DFT results

* monoclinic WO3 (space group P21/c): AM05 unit cell volume 446.4 Å³, number of formula units Z 8